Computed values

When TiSb2O7 (space group P21212) (no spin) is calculated with r²SCAN+rVV10, the density is 6.04 g/cm³ and the cohesive energy is 5.09 eV/atom.

In experiments on YScS3 (orthorhombic, Pna21), the density is 3.63 g/cm³ (single crystal, X-ray density). When YScS3 (space group Pnma) is calculated with DFT (r2SCAN), the density is 3.59 g/cm³, the energy above competing phases is 11 meV/atom and the cohesive energy is 5.70 eV/atom.

We ran r²SCAN+rVV10 on BaLa2MgSe5 (space group Pnma) and found that its density is 5.29 g/cm³ and its cohesive energy is 5.03 eV/atom.

In the lab, unstrained CeO2 (Fm-3m) shows a density of 7.3 g/cm³ (given as specific gravity). When ceria (CeO2) (space group Fm-3m) (-1.6% equibiaxial strain in (001)) is calculated with DFT (PBEsol), the density is 7.402 g/cm³, the mean distance to the nearest neighbour is 2.324 Å, the shortest distance from O to its first shell of neighbours is 2.324 Å, the longest distance from O to its first shell of neighbours is 2.324 Å and the strain normal to the (001) plane is 1.030 %.